* rhombohedral Hf2Mo2C3 (R-3m): DFT-r2SCAN cell volume (hexagonal axes) 260.4 Å³, number of formula units Z 3
* BaGa2Se4 (Cccm): DFT-PBEsol cell volume 787.1 Å³, number of atoms in the cell 28
* cubic SnZn3 (Pm-3m): DFT-r2SCAN cell volume 70.55 Å³, number of atoms in the cell 4
* monoclinic C4H4N8O2 (P2_1/c): r²SCAN+D3(BJ) cell volume 353.2 Å³, number of formula units Z 2, volume per atom 9.811 Å³
* rhombohedral Na2Ti5B12 (R-3m): r²SCAN+rVV10 cell volume (hexagonal axes) 563.2 Å³, number of atoms in the cell 57, volume per atom 9.880 Å³
* cubic Ti2C (Fd-3m): r²SCAN+rVV10 cell volume 636.0 Å³, number of atoms in the cell 48, volume per atom 13.25 Å³
* tetragonal Sc2BiSbSe2 (P4mm): PET-OMat-S (machine-learned potential) cell volume 150.6 Å³, number of formula units Z 1
* hcp Hf (P6_3/mmc): PET-OMat-S (machine-learned potential) cell volume (2 atoms) 44.81 Å³
* trigonal Nb3WSi2C6 (P3m1): DFT-r2SCAN cell volume 152.5 Å³, number of atoms in the cell 12
* tetragonal RuFe3Cd4 (P4/mmm): DFT-r2SCAN cell volume 132.4 Å³, number of atoms in the cell 8
* LiBaAlSb2 (I-4m2): SOGGA11 cell volume (Z = 2) 283.3 Å³
* C15 ScNi2: DFT (LDA) cell volume 303.7 Å³, number of formula units Z 8
* rhombohedral Sr2LiO2Br (R-3m): DFT-PBEsol cell volume (hexagonal axes) 386.1 Å³, number of formula units Z 3, volume per atom 21.45 Å³
* Co3Ni (Pmmn): DFT-r2SCAN cell volume 84.72 Å³, number of atoms in the cell 8
* trigonal HfZrSe2Te2 (P-3m1): rVV10 cell volume 170.9 Å³, number of formula units Z 1
* CoNiGaHg (Pmmm): MACE-MPA-0 (machine-learned potential) (remark: doubtful: it relaxed to a cell whose proportions differ from the given one's by over 8%) cell volume 56.62 Å³, number of atoms in the cell 4
* tetragonal Fe9BeAl17 (I4mm): DFT-r2SCAN cell volume (Z = 2) 688.0 Å³
* triclinic C7H9NO2 (P-1): r²SCAN+rVV10 cell volume 307.8 Å³, number of formula units Z 2
* rhombohedral Ga13C2 (R-3m): DFT-PBEsol cell volume (hexagonal axes, Z = 3) 893.9 Å³
* monoclinic Hg5ZnS2Te4 (Cm): Stillinger-Weber (force field) cell volume (24 atoms) 710.8 Å³
* monoclinic IrSbP (P2_1/c): BEEF-vdW cell volume 229.8 Å³, number of formula units Z 4
* Cs2YbCl4 (I4/mmm): DFT-r2SCAN cell volume 501.0 Å³, number of atoms in the cell 14
* monoclinic Ti2Mo4Ga3C3 (C2/c): DFT-r2SCAN cell volume (Z = 4) 637.0 Å³
* gamma-TeO2: DFT-r2SCAN cell volume 190.1 Å³, number of formula units Z 4, volume per atom 15.84 Å³
* orthorhombic Mg2CdTe3 (Cmc2_1): PET-MAD-S 1.6+D3(BJ) (machine-learned potential) cell volume 805.7 Å³, number of atoms in the cell 24, volume per atom 33.57 Å³
* tetragonal Ca3Hf3Pb2C2 (P-4m2): DFT-PBEsol cell volume (10 atoms) 204.8 Å³
* monoclinic Sb2Te3 (Cm): rVV10 cell volume (Z = 2) 346.0 Å³, volume per atom 34.60 Å³
* triclinic NaSbTe3O12·H2O (P1): DFT-r2SCAN cell volume 257.8 Å³, number of atoms in the cell 20
* AgCoO2 (P63/mmc): DFT-PBE cell volume 179.8 Å³, number of formula units Z 4
* rhombohedral Sn3As2Te2S4 (R-3m): r²SCAN+rVV10 cell volume (hexagonal axes, Z = 3) 817.1 Å³
* rhombohedral RuNi (R-3m): DFT-PBEsol cell volume (hexagonal axes, 6 atoms) 72.20 Å³, volume per atom 12.03 Å³
* orthorhombic Hf3ZrO8 (Pmm2): PET-OMAD-S+D3(BJ) (machine-learned potential) cell volume 128.5 Å³, number of formula units Z 1